DFT results

When Nb2IrGa3 (space group P63/mmc) is calculated with r2SCAN meta-GGA, the volume of the conventional unit cell is 183.8 Å³, the number of atoms in the cell is 12 and the volume per atom is 15.32 Å³.
When B3AlAsSb3 (space group #156) is calculated with HSE12s, the volume of the conventional unit cell is 152.9 Å³, the number of formula units Z is 1 and the volume per atom is 19.11 Å³.
We ran r²SCAN+D3(BJ) on AgCuS (silver copper sulfide) (space group #46) and found that its volume of the conventional unit cell is 448.5 Å³, its number of atoms in the cell is 24 and its volume per atom is 18.69 Å³.
We ran r²SCAN+D3(BJ) on w-BN and found that its volume of the conventional unit cell is 23.49 Å³ and its number of atoms in the cell is 4.